DFT results

compound & symmetry & method & remark & excess enthalpy over a mechanical mixture of Immm Al₂GaP₃ and Immm Al₂GaN₃ [meV/atom] \\
\hline
monoclinic Al₄Ga₂PN₅ & C2, #5 & PET-OMAD-S (machine-learned potential) & doubtful: the cell and its end members may not have kept one structure & 222.3 \\